Compound, Symmetry, Theory, Result
rutile IrO2, -, PBEsol, volume of the conventional unit cell (Z = 2) 63.06 Å³; volume per atom 10.51 Å³
HfTa4Ti3Si4, Amm2, PBEsol, volume of the conventional unit cell (24 atoms) 378.9 Å³
GaAlBN3, P21, r2SCAN, volume of the conventional unit cell (24 atoms) 237.4 Å³; volume per atom 9.890 Å³
RbCdBiBr6, P312, r2SCAN, volume of the conventional unit cell 349.0 Å³; number of formula units Z 1